[r²SCAN] hexagonal Cu3 In1 Ni2 in P6/mmm: Cu NQCC (absolute value) = 27.0 MHz, highest NQR transition frequency for Cu = 15.1 MHz, In-site Vzz = 21.8 ×10²¹ V/m², asymmetry parameter of the electric field gradient at In = 0.00, In NQCC (absolute value) = 406 MHz, highest NQR transition frequency for In = 67.7 MHz
[r²SCAN] monoclinic Ag2 F14 Zn1 Zr2 in C2/m: Zr NQCC (absolute value) = 9.53 MHz, highest NQR transition frequency for Zr = 2.58 MHz